DFT results

G₀W₀@r²SCAN predicts that Cd2Sn2AsP3 [C2, #5] has a theoretical difference between the direct and fundamental G0W0 band gaps without excitonic effects of 0.00 eV.

G₀W₀@r²SCAN predicts that BaAl4S7 [Pmn21] has a theoretical difference between the direct and fundamental G0W0 band gaps without excitonic effects of 0.18 eV.

G₀W₀@r²SCAN gives scheelite-type zirconium germanate a theoretical difference between the direct and fundamental G0W0 band gaps without excitonic effects of 0.14 eV.